Computed values

When electrons in Ca3Si2O7 (Ima2) is calculated with HSE06+SOC, the 300 K Seebeck coefficient when doped to 1e+18 carriers per cubic centimeter is -405 μV/K, the 300 K Seebeck coefficient when doped to 1e+19 carriers per cubic centimeter is -215 μV/K and the 300 K Seebeck coefficient when doped to 1e+20 carriers per cubic centimeter is -68 μV/K.
When FeTa2S4 (iron tantalum sulfide) (P-3m1) is calculated with r2SCAN+rVV10, the nearest-neighbour Fe–S distance is 2.45 Å and the nearest-neighbour Ta–S distance is 2.46 Å.
We ran DFT-r2SCAN on intermetallic Ni2Pt6Al (C2/m) and found that its Ni 3d PDOS at EF (states/eV/Ni atom) is 0.89, its Pt 5d PDOS at EF (states/eV/Pt atom) is 0.51 and its Al 3p PDOS at EF (states/eV/Al atom) is 0.13.
We ran DFT-r2SCAN on TlCuHfSe3 (thallium copper hafnium selenide) (Cmcm) and found that its single-crystal elastic constant C11 is 105 GPa, its single-crystal elastic constant C12 is 21.9 GPa, its single-crystal elastic constant C13 is 17.4 GPa, its single-crystal elastic constant C22 is 49.9 GPa, its single-crystal elastic constant C23 is 21.7 GPa and its single-crystal elastic constant C33 is 126 GPa.
When intermetallic BaCaMg2Pd (P4/mmm) is calculated with DFT-r2SCAN, the principal EFG component Vzz at the Ca site is -4.48 ×10²¹ V/m², the asymmetry parameter of the electric field gradient at Ca is 0.00, the magnitude of the Ca quadrupole coupling constant is 4.42 MHz and the highest pure quadrupole resonance frequency of calcium is 0.947 MHz.
When YRhNpO6 (P-31c) is calculated with r2SCAN+U, the nearest-neighbour Rh–O distance is 2.03 Å, the nearest-neighbour Np–O distance is 2.08 Å and the nearest-neighbour Y–O distance is 2.28 Å.
When intermetallic Ag2Au2Zn3 (C2/m) is calculated with DFT-r2SCAN, the density of states at the Fermi energy including spin-orbit interaction is 0.26 per eV per atom.
We ran GAM on ZrMoSi (Pnma) (+2% biaxial strain in the (100) plane) and found that its mean atomic volume is 16.7 Å^3/atom.